DFT-HSE06 run on Pb4Hg2Se5Te (P-3m1) finished: cell volume V = 336.6 Å³, number of formula units Z = 1